Computed values

At the r²SCAN level, Ga1 Ir4 Sc5 in P4/mmm shows a states at Fermi level with spin-orbit coupling of 0.31 per eV per atom.
At the r2SCAN+rVV10 level, monoclinic Ga2O3(100) covered by monoclinic CuAl(001) shows a shortest distance across of 1.84 Å and an interface dipole of 0.02 eV.
At the r2SCAN+U level, F8 Mo1 Na1 Pb2 in P2/m shows an electrons per atom (filled shells, Pb 6s) of 1.9, a band centre from the valence band top (filled shells, Pb 6s) of -5.50 eV, an electrons per atom (filled shells, Pb 6p) of 0.7, a band centre from the valence band top (filled shells, Pb 6p) of -4.58 eV, an electrons per atom (filled shells, Mo 4d) of 3.8 and a band centre from the valence band top (filled shells, Mo 4d) of -2.32 eV.
At the r2SCAN+rVV10 level, C16H8O10Sc2 in I4122 shows an electron density of states mass of 2.0 m_e, an effective density of conduction states at 300 K of 6.9e+19 per cm³, a distance to the next conduction band of 0.18 eV, a hole density of states mass of 18 m_e, an effective density of valence states at 300 K of 1.9e+21 per cm³ and a distance to the next valence band of 0.00 eV.
According to HSE06, Pd incorporated on the Pt sublattice (Pd_Pt) in Au1 Pt2 Sc3 in P4/mmm (1 in 8) has a substitution energy of 0.59 eV.
At the r2SCAN+rVV10 level, the (11-26) surface of Ag2MgGeTe4 in R-3m shows a work function of 5.11 eV.
According to HSE06 with spin–orbit coupling, p-type carriers in Ba1 F4 Ge1 O1 in Pbcm has a Seebeck coefficient at 900 K (doping 1e+18 per cm³) of 764 μV/K, a Seebeck coefficient at 900 K (doping 1e+19 per cm³) of 566 μV/K, a Seebeck coefficient at 900 K (doping 1e+20 per cm³) of 366 μV/K and a Seebeck coefficient at 900 K (doping 1e+21 per cm³) of 160 μV/K.
According to r2SCAN+rVV10, I2 Mg2 Te1 in R-3m has a mean electron effective mass of 0.38 m_e.
At the r²SCAN level, HfNiSi in Pnma shows a mean linear thermal expansion (100 K) of 4.6 ppm/K, a mean linear thermal expansion (200 K) of 7.3 ppm/K, a mean linear thermal expansion (300 K) of 8.2 ppm/K, a mean linear thermal expansion (400 K) of 8.6 ppm/K, a mean linear thermal expansion (500 K) of 8.8 ppm/K and a mean linear thermal expansion (700 K) of 9.0 ppm/K.
According to r2SCAN+U, Al2 Ba3 O8 U1 in P-3m1 has a hole mass (in the ab plane) of 4.6 m_e.
According to AM05, Ni3 Si1 in Pm-3m has a net magnetic moment of 0.00 μB/atom.
According to r²SCAN, Mg1 O9 Sr3 Ta2 in P-3m1 (remark: has imaginary modes) has an electronic permittivity of 4.02, an ionic permittivity of 38.5, a refractive index of 2.00, a birefringence of 0.023, a reflectance below the gap of 0.112 and an electronic polarisability of 23.1 Å³ per formula unit.
According to r2SCAN+rVV10, Cu1 Hf1 Se1 Te2 Tl1 in Cmcm has a nearest neighbours (Cu–Se) of 2.44 Å, a nearest neighbours (Cu–Te) of 2.57 Å, a nearest neighbours (Hf–Se) of 2.73 Å and a nearest neighbours (Tl–Se) of 3.32 Å.
Measurements on BaTiO3 (P4mm) find a formation enthalpy of -1659.8 kJ/mol (298 K). According to vdW-DF3-opt2, cubic perovskite BaTiO3 has a formation energy of -3.37 eV/atom.
According to r²SCAN, ScMnP in P-62m has a magnetisation of 0.73 T and a spin polarisation at Fermi level of -64 %.
At the r2SCAN with spin–orbit coupling level, n-type carriers in Cd1 Na2 S4 Sn1 in I-4 shows a Seebeck coefficient at 900 K (doping 1e+18 per cm³) of -500 μV/K, a Seebeck coefficient at 900 K (doping 1e+19 per cm³) of -304 μV/K and a Seebeck coefficient at 900 K (doping 1e+20 per cm³) of -131 μV/K.
According to r2SCAN+D4, LiC12 in P6/mmm has a density of states within about 0.4 eV of the Fermi level of 0.122 states/eV per atom.
At the r2SCAN+rVV10 level, the Ru(10-11)/WS2 monolayer junction shows a unrelaxed work of separation of 1.519 J/m², a spacing of 2.132 Å, a work function of the contact of 5.057 eV and a change of vacuum level on adding the sheet of -0.424 eV.
According to PBEsol, CsKRbLaI6 in R3 has a shear modulus (Hill average) of 2.20 GPa, a Young's modulus (Hill average) of 6.01 GPa, an elastic constant C11 of 11.85 GPa, an elastic constant C12 of 8.42 GPa, an elastic constant C13 of 5.63 GPa and an elastic constant C33 of 8.04 GPa.
According to r²SCAN, Na2PtH6 in Fm-3m has a rms displacement along one axis at 0 K (Na) of 0.073 Å, a rms displacement along one axis at 0 K (Pt) of 0.037 Å and a rms displacement along one axis at 0 K (H) of 0.148 Å.
According to r2SCAN+U, O8 P2 Sr1 V1 Zn1 in P-1 has an electron density of states mass of 0.53 m_e, an effective density of conduction states at 300 K of 9.6e+18 per cm³, a distance to the next conduction band of its spin of 1.38 eV, a hole density of states mass of 22 m_e, an effective density of valence states at 300 K of 2.5e+21 per cm³ and a distance to the next valence band of its spin of 0.09 eV.
According to r²SCAN, Ca1 Gd1 Li1 Se3 in C2/m has an energy above hull of 49 meV/atom, a cohesive energy of 4.55 eV/atom and a density of 4.98 g/cm³.
According to r2SCAN+rVV10 shifted to the HSE06 gap, Cl8 Cs1 Np1 Zn2 in R-3 has an onset of direct absorption at 1 per μm of 4.92 eV, a calculated onset above band gap of 1.05 eV, an onset of direct absorption at 10 per μm of 5.10 eV, a direct absorption at 589 nm of 0.00 per μm and an efficiency of an ideal solar cell 0.5 μm thick by direct absorption of 0.0 %.
At the r²SCAN level, Ba1 Pd1 S3 Zr1 in P2_1/m shows an elastic constant (C11) of 76.1 GPa, an elastic constant (C12) of 39.9 GPa, an elastic constant (C13) of 59.0 GPa, an elastic constant (C22) of 133 GPa, an elastic constant (C23) of 50.2 GPa and an elastic constant (C33) of 101 GPa.
According to r²SCAN, In3WO6 in Amm2 (no spin) has a formation energy of -1.83 eV/atom.
According to HSE06, ordered Sb2Se1.5S1.5(001) surface in P2_1/m (Se termination above Sb and Se, from the bulk band edges) has a surface electron affinity of 4.04 eV.
According to r²SCAN, Hg1 O6 Pu1 Sc1 in P-31c has a mean Bader basin volume (Hg) of 18.4 Å³, a mean Bader basin volume (Sc) of 8.6 Å³, a mean Bader basin volume (Pu) of 13.1 Å³ and a mean Bader basin volume (O) of 14.0 Å³.
At the r²SCAN level, Mg3 Ni2 Ti1 in Fd-3m shows a reflectance (450 nm) of 64 %, a reflectance (550 nm) of 62 %, a reflectance (633 nm) of 57 % and a reflectance (650 nm) of 57 %.
According to TM, Cu2 Fe3 Pt3 in Cmmm (remark: doubtful: it includes the strain energy of another functional's geometry) has a formation energy of -0.11 eV/atom.
At the HSE06 with spin–orbit coupling level, p-type carriers in Ag4 Cd1 Ge2 S7 in Cc shows a highest power factor over relaxation time (300 K) of 7.2 ×10¹⁰ W/(m K² s), a highest power factor over relaxation time (600 K) of 11 ×10¹⁰ W/(m K² s) and a highest power factor over relaxation time (900 K) of 11 ×10¹⁰ W/(m K² s).
At the r²SCAN level, Dy1 Nb2 O8 Rb3 in P-3m1 shows a volume of 18.7 Å³/atom.
At the r2SCAN+U level, Ba4 Cu6 Ni1 O15 Y2 in Cm shows a magnetisation of 0.011 T and a spin polarisation at Fermi level of -6 %.